r²SCAN shifted to the HSE06 gap run on barium plutonium oxide Ba2PuO3 (Cmc2_1, No. 36) finished: calculated E_onset − Eg = 0.27 eV, direct absorption onset at α = 10 μm⁻¹ = 1.56 eV, α_direct at λ = 589 nm = 22 per μm, η_max of an ideal 0.5 μm thick solar cell (direct transitions only) = 24.3 %